Ti2PdIn [P4/mmm] was studied in r²SCAN, where its mean interband ε2 from 800 to 2500 nm equals 32.